Simulation summary

## trigonal BaGd₂O₂F₄ (P-3m1)
DFT-PBE results
unit-cell volume: 143.3 Å³
number of formula units Z: 1

## Ga3AlP4 (Amm2)
GFN1-xTB (tight binding) results
cell volume: 355.4 Å³
number of formula units Z: 2

## tetragonal MgSnS₂ (P4/mmm)
DFT (r2SCAN) results
unit cell volume (Z = 1): 85.56 Å³

## monoclinic Sc₆Ge (P2₁)
DFT (r2SCAN) results
volume of the conventional unit cell: 1300 Å³
number of formula units Z: 8

## trigonal ScAlN₂ (P3m1)
DFT (LDA) results
volume of the unit cell: 47.62 Å³
number of formula units Z: 1
volume per atom: 11.91 Å³

## rhombohedral MgCdS₂ (R-3m)
PET-OMAD-S (machine-learned potential) results
unit cell volume (hexagonal axes): 284.5 Å³
number of formula units Z: 3

## Sc3Bi2Se (C2/m)
hybrid DFT (HSE06) results
conventional cell volume: 295.5 Å³
number of atoms in the cell: 12

## hexagonal YCo₆Si₄ (P-6m2)
DFT (r2SCAN) results
unit cell volume (Z = 1): 133.0 Å³

## SrTa4O11 (P6322)
DFT (r2SCAN) results
unit-cell volume (32 atoms): 421.9 Å³

## trigonal NbSbCl (P3m1)
PBE+D3(BJ) results
unit cell volume: 64.78 Å³
number of formula units Z: 1
volume per atom: 21.59 Å³

## Pb4Sn2S2TeSe3 (Amm2)
DFT-PBEsol results
unit cell volume (24 atoms): 672.8 Å³
volume per atom: 28.03 Å³

## trigonal Ba₈Ta₇O₂₄ (P3m1)
DFT (r2SCAN) results
cell volume V: 563.2 Å³
number of atoms in the cell: 39
volume per atom: 14.44 Å³

## rhombohedral Pb₄S₂SeTe (R3m)
DFT (r2SCAN) results
unit-cell volume (hexagonal axes): 701.9 Å³
number of formula units Z: 3
volume per atom: 29.24 Å³

## cubic Zr₃AlC (Pm-3m)
PET-OMat-S (machine-learned potential) results
unit cell volume: 92.55 Å³
number of formula units Z: 1

## Rb2Bi (Pnma)
DFT (r2SCAN) results
volume of the unit cell: 1112 Å³
number of formula units Z: 8
volume per atom: 46.34 Å³

## monoclinic Rb₅Li₆B₁₁O₂₂ (C2)
r²SCAN+D4 results
cell volume (88 atoms): 1076 Å³